YScSe2 in R-3m
functional: r2SCAN meta-GGA
ρ_calc: 5.48 g cm⁻³
decomposition energy ΔEd (compound minus competing phases): 25 meV atom⁻¹
energy of cohesion: 5.20 eV per atom
total density of states (TDOS) at EF: 0.55 per eV per atom